DFT-r2SCAN predicts that As4CdZn (F222) has a theoretical Kane energy at the minimum direct band gap of 3.40 eV. r2SCAN+U predicts that Ca2FeO6Os (R32) has a theoretical Kane energy at the minimum direct band gap of 0.03 eV, a theoretical absorption onset relative to the band gap of 0.05 eV, a birefringence value (Δn) at λ = 589 nm of 0.452 and a 589 nm refractive index of 2.34.